With DFT-PBEsol, we obtain for Li2TaNbO6 (C2) a unit cell volume of 238.2 Å³ and a number of formula units Z of 2.
With r2SCAN+U, we obtain for FeBeF5 (C2/c) a unit-cell volume of 335.4 Å³, a number of atoms in the cell of 28 and a volume per atom of 11.98 Å³.
Calculations on KI3 (potassium triiodide) (Pnma) with DFT-r2SCAN yield a volume of the conventional unit cell of 691.0 Å³, a number of formula units Z of 4 and a volume per atom of 43.19 Å³.
Calculations on In3O5 (Cmcm) with DFT-r2SCAN yield a cell volume V of 409.9 Å³ and a number of atoms in the cell of 32.
With DFT-PBE, we obtain for ordered Mg0.25Zn0.75O (P-43m) a unit cell volume (8 atoms) of 98.63 Å³.
Calculations on GaIn3P3As (Amm2) with DFT-r2SCAN yield a volume of the unit cell of 399.3 Å³ and a number of atoms in the cell of 16.
Calculations on CoVSi (F-43m) with DFT-r2SCAN yield a conventional cell volume of 155.8 Å³ and a number of atoms in the cell of 12.
With DFT-HSE06, we obtain for GaTi5 (Cmmm) a unit cell volume (Z = 2) of 198.7 Å³.